Simulation summary

## clinoenstatite (MgSiO3) [P21/c], Mg_Si center, Wyck. 4e, frac. coords 0.05 0.16 0.82, defect's lowest-energy growth limit
r2SCAN with HSE06 band edges results
defect formation energy at mid-gap: 2.04 eV

## cubic Ba2ZrGeO6 [Fm-3m]
r²SCAN results
B/G: 1.64
longitudinal speed of sound: 6.88 km s⁻¹
transverse wave speed c_T: 3.99 km s⁻¹
Debye-averaged speed of sound: 4.43 km s⁻¹
Debye temperature θ_D: 557 K
lower limit of lattice thermal conductivity: 1.5 W/(m·K)

## R-3m TlErS2(0001) on P63/mmc WSe2(0001)
r2SCAN+rVV10 results
separation work: 0.199 J/m^2
minimum interfacial distance: 3.62 Å
interface dipole: 0.0274 eV

## tetragonal CaAu3Ga4 [P4/mmm]
r²SCAN results
free-carrier plasma frequency: 6.35 eV
v_F,rms: 9.46 ×10⁵ m/s
ρ_0λ product: 11.9 ×10⁻¹⁶ Ω m²
plasma frequency along the direction where it is lowest: 5.06 eV
plasma frequency along the direction where it is highest: 6.91 eV
product of resistivity and electron mean free path along the most favourable axis: 10.1 ×10⁻¹⁶ Ω m²

## CaLaAgZn [F-43m]
r²SCAN results
average QTAIM charge of Ca: 1.32 e
average QTAIM charge of La: 1.24 e
average QTAIM charge of Ag: -1.39 e
average QTAIM charge of Zn: -1.17 e

## monoclinic ThU4O10 [C2]
r2SCAN+U results
atomic volume: 13.9 Å^3/atom

## BaAl2Si2 [Pnma]
r²SCAN results
bulk modulus B: 62 GPa

## Ba2NiAs2 [C2/m]
r2SCAN+rVV10 results
N(E_F): 0.63 per eV per atom

## orthorhombic Mg2Ag5In [Pbam]
r²SCAN results
free-carrier plasma frequency: 7.23 eV
v_F,rms: 11.9 ×10⁵ m/s
ρ_0λ product: 11.6 ×10⁻¹⁶ Ω m²
plasma frequency along the direction where it is lowest: 7.11 eV
plasma frequency along the direction where it is highest: 7.45 eV
product of resistivity and electron mean free path along the most favourable axis: 10.9 ×10⁻¹⁶ Ω m²

## Sc2OCl3 [C2/m]
r2SCAN+rVV10 results
electron effective mass parallel to the layers: 10 m_0
n-type DOS effective mass: 14 m_0
CB effective density of states at 300 K: 1.3e+21 cm⁻³
splitting between the lowest and second-lowest conduction bands: 0.01 eV
m_h*: 13 m_0
intralayer hole effective mass: 12 m_0

## cubic TbNiSb(110) on top of monoclinic HfSe3(001), coincidence cell 2
r2SCAN+rVV10 with HSE06 band edges results
remark: 4f levels left out
valence band step from the substrate to the film: 0.739 eV
conduction band step from the substrate to the film: 0.359 eV

## Ag3MnBr7 [Cm]
r2SCAN+U+rVV10 results
NN Mn–Br separation: 2.60 Å
NN Ag–Br separation: 2.65 Å

## monoclinic Eu2SiS4 [P21/m], Vac_Eu^0 center (site 1 of 2), 28-atom host supercell, chemical potentials taken from the elemental phases
GGA-PBEsol results
defect formation energy: 3.45 eV

## Sc3Nb2WC6 [C2/m]
r²SCAN results
46 component of the elastic stiffness tensor in Voigt notation: 18.0 GPa

## cubic MgHfIrPt [F-43m]
r²SCAN results
atomic volume: 16.5 Å^3/atom

## LaSb3O9 [Cmcm], F on O's site, site 8f at 0 0.16 0.62, in the growth that favours it most
r2SCAN with HSE06 band edges results
remark: further charges may be stable
defect formation energy at mid-gap: 0.15 eV

## FePtNi [P-6m2]
MACE-MPA-0 (machine-learned potential) results
C44: 55.94 GPa
largest normal-mode wavenumber at the simulation cell's Brillouin-zone center: 238.3 cm^-1
Poisson's ratio (Voigt–Reuss–Hill average): 0.322
polycrystalline P-wave velocity: 4.848 km s⁻¹
v_t (polycrystal): 2.485 km s⁻¹
Debye temperature (elastic): 351.5 K

## rhombohedral SrIrGe2 [R-3m], constrained to the SrNiGe2 lattice
HSE results
calculated band-gap energy: 0.00 eV

## Tl2PuCl6 [C2/m]
r2SCAN+rVV10 results
electron m* at 16° relative to the a–b plane normal: 6.2 m_0
m_e*[010]: 19 m_0

## rhombohedral Y3MgRh4 [R-3m]
r²SCAN results
energy of the highest-frequency phonon mode: 33 meV

## Sc5Ga4Al [P4/mmm]
r²SCAN results
average QTAIM charge of Sc: 1.35 e
average QTAIM charge of Ga: -1.38 e
average QTAIM charge of Al: -1.23 e

## monoclinic BeMoF5 [C2/c]
r2SCAN+U results
enthalpy of formation: -3.09 eV/atom

## orthorhombic BaCuO2 [Cmcm]
r²SCAN results
remark: without LO-TO splitting
highest phonon wavenumber at q = 0 (without LO–TO splitting): 536 cm^-1

## tetragonal LaAgIn3 [I4mm]
PET-OMAD-S (machine-learned potential) results
bulk modulus B: 62 GPa